Calculated properties

Ag3F7Pt (Cm)
functional: DFT-r2SCAN
remark: signs depend on the cell's orientation
r42: 0.81 pm/V
r21: 0.78 pm/V
r11: 0.66 pm/V
r23: -0.35 pm/V

IrSSb (Pca2_1)
functional: DFT-r2SCAN
remark: signs depend on the cell's orientation
r23: 0.60 pm/V
r42: 0.44 pm/V
r51: 0.12 pm/V
r13: 0.11 pm/V
r33: 0.06 pm/V